First-principles data

Au6AgSr2Ge (C2/m) | r2SCAN | unit-cell volume 473.2 Å³ | number of formula units Z 2